First-principles data

At the DFT (r2SCAN) level, tetragonal ordered Hg0.25Zn0.75O in P-4m2, no. 115 shows a cell volume V (8 atoms) of 104.3 Å³ and a volume per atom of 13.03 Å³. At the MS2 level, cubic mercuric fluoride in Fm-3m, no. 225 shows a cell volume V (Z = 4) of 171.5 Å³ and a volume per atom of 14.30 Å³.